Simulation summary

W2ZrO7 (P2_1/c, no. 14) | r2SCAN+rVV10 | unit cell volume 460.4 Å³ | number of atoms in the cell 40
PtCs2At6 (I4/mmm, no. 139) | r2SCAN+rVV10 | unit cell volume (Z = 2) 773.6 Å³ | volume per atom 42.98 Å³
Nb3TiB4 (Cm, no. 8) | PET-OMat-S (machine-learned potential) | unit cell volume 181.5 Å³ | number of formula units Z 2 | volume per atom 11.34 Å³
ScAsS (Pnma) | r2SCAN | unit cell volume (12 atoms) 237.0 Å³
Al2Ni3Mn3 (R3m, no. 160) | r2SCAN | unit cell volume (hexagonal axes, 48 atoms) 596.6 Å³
ZnPtRuCu2 (C2, no. 5) | PET-OMAD-S (machine-learned potential) | unit cell volume 259.2 Å³ | number of atoms in the cell 20
Li2TiGeO5 (P4/nmm) | HSEsol | unit cell volume (18 atoms) 188.3 Å³ | volume per atom 10.46 Å³
SnCSi6 (R3m, no. 160) | PBE | unit cell volume (hexagonal axes, Z = 3) 457.6 Å³
half-Heusler CoNbSb (F-43m) | HISS | unit cell volume 203.4 Å³ | number of formula units Z 4
t-hafnium dioxide | PBEsol | unit cell volume (6 atoms) 65.70 Å³ | volume per atom 10.95 Å³
Cd3S2Se (I-4m2, no. 119) | MACE-MPA-0 (machine-learned potential) | unit cell volume (12 atoms) 330.5 Å³
CrHfSb2 (P-3m1, no. 164) | PW91 (remark: not the ground state) | unit cell volume 92.35 Å³ | number of atoms in the cell 4
Li5Ba3Cu2 (P4/mbm) | r2SCAN | unit cell volume (Z = 2) 596.0 Å³
Hg3MgS2Te2 (R3m, no. 160) | r2SCAN | unit cell volume (hexagonal axes) 723.7 Å³ | number of formula units Z 3 | volume per atom 30.16 Å³
MgZn4Te5 (R3m) | HSE06+D3 | unit cell volume (hexagonal axes) 852.6 Å³ | number of formula units Z 3 | volume per atom 28.42 Å³
Ta2SnS6 (P-1, no. 2) | r2SCAN+D3(BJ) | unit cell volume 184.4 Å³ | number of atoms in the cell 9
CuZnHf2 (P4/mmm, no. 123) | rMS-RPBEl | unit cell volume 68.62 Å³ | number of formula units Z 1
NaCl-type lutetium mononitride | PBE | unit cell volume (8 atoms) 108.0 Å³ | volume per atom 13.50 Å³
Sc2S3-type lutetium(III) selenide | r2SCAN+rVV10 | unit cell volume 2121 Å³ | number of formula units Z 16
theta-dinickel silicide | MACE-MPA-0 (machine-learned potential) | unit cell volume 65.87 Å³ | number of atoms in the cell 6
AlBN2 (P-4m2, no. 115) | PBE+D3(BJ) | unit cell volume (8 atoms) 63.98 Å³
TlKO2 (R-3m, no. 166) | LDA | unit cell volume (hexagonal axes, 12 atoms) 181.8 Å³
Co8Mo3Ti (P3m1, no. 156) | PET-OMat-S (machine-learned potential) | unit cell volume 144.8 Å³ | number of formula units Z 1
β-silver(I) iodide (P6_3mc, no. 186) | PBE | unit cell volume (Z = 2) 145.7 Å³